First-principles data

r2SCAN+rVV10 gives FeCo7 (space group Im-3m) a volume of the conventional unit cell (16 atoms) of 175.2 Å³.
DFT (PBE) gives rhombohedral Zn5Ge (space group No. 155) a volume of the unit cell (hexagonal axes) of 305.0 Å³ and a number of formula units Z of 3.
PET-OMAD-S (machine-learned potential) predicts that monoclinic Ti2HfMoC4 (space group No. 12) has a volume of the unit cell (Z = 2) of 167.9 Å³.
WC gives trigonal Hg6S5Se (space group No. 156) a cell volume V of 315.0 Å³, a number of formula units Z of 1 and a volume per atom of 26.25 Å³.